Calculated properties

FeAlSi2 (#63) was studied in PBEsol+DMFT, where its maximum dynamically screened moment of a d shell in the paramagnetic state equals 0.085 μB, its largest instantaneous d-electron local moment equals 1.571 μB and its quasiparticle mass renormalization equals 1.162.

MnFe2Pt (I4/mmm) was studied in PBEsol+DMFT (remark: not the ground state), where its maximum dynamically screened moment of a d shell in the paramagnetic state equals 3.277 μB and its largest instantaneous d-electron local moment equals 3.511 μB.

Within PBEsol+DMFT, TiPdSi (Pnma) is found to have a maximum dynamically screened moment of a d shell in the paramagnetic state of 0.080 μB, a largest instantaneous d-electron local moment of 1.632 μB and a quasiparticle mass renormalization of 1.163.

Within PBEsol+DMFT, FeCo5Al2 (#139) is found to have a maximum dynamically screened moment of a d shell in the paramagnetic state of 2.461 μB and a largest instantaneous d-electron local moment of 2.712 μB.

RhPt2Ge4 (#12) was studied in PBEsol+DMFT, where its maximum dynamically screened moment of a d shell in the paramagnetic state equals 0.033 μB, its largest instantaneous d-electron local moment equals 1.150 μB and its quasiparticle mass renormalization equals 1.023.

Sc4IrCoPt2 (#166) was studied in PBEsol+DMFT, where its maximum dynamically screened moment of a d shell in the paramagnetic state equals 0.750 μB, its largest instantaneous d-electron local moment equals 1.533 μB and its quasiparticle mass renormalization equals 1.661.

Within PBEsol+DMFT, Ti2Mg3Al3 (#47) is found to have a maximum dynamically screened moment of a d shell in the paramagnetic state of 0.306 μB, a largest instantaneous d-electron local moment of 1.754 μB and a quasiparticle mass renormalization of 1.273.

Mn2Ni3Ag (#123) was studied in PBEsol+DMFT, where its maximum dynamically screened moment of a d shell in the paramagnetic state equals 3.493 μB and its largest instantaneous d-electron local moment equals 3.655 μB.

Mn2CoGe (#123) was studied in PBEsol+DMFT, where its maximum dynamically screened moment of a d shell in the paramagnetic state equals 2.377 μB and its largest instantaneous d-electron local moment equals 2.865 μB.

Y2PdZnO6 (#148) was studied in PBEsol+DMFT, where its maximum dynamically screened moment of a d shell in the paramagnetic state equals 0.000 μB and its largest instantaneous d-electron local moment equals 1.106 μB.

CoAu2Al2 (I4/mmm) was studied in PBEsol+DMFT, where its maximum dynamically screened moment of a d shell in the paramagnetic state equals 1.726 μB and its largest instantaneous d-electron local moment equals 1.910 μB.

Within PBEsol+DMFT, MgRu2ZnGa2 (#164) is found to have a maximum dynamically screened moment of a d shell in the paramagnetic state of 0.104 μB, a largest instantaneous d-electron local moment of 1.407 μB and a quasiparticle mass renormalization of 1.148.

BaPbRhGe2 (#107) was studied in PBEsol+DMFT, where its maximum dynamically screened moment of a d shell in the paramagnetic state equals 0.044 μB, its largest instantaneous d-electron local moment equals 1.137 μB and its quasiparticle mass renormalization equals 1.037.

PtNi (#166) was studied in PBEsol+DMFT, where its maximum dynamically screened moment of a d shell in the paramagnetic state equals 0.515 μB, its largest instantaneous d-electron local moment equals 1.055 μB and its quasiparticle mass renormalization equals 2.357.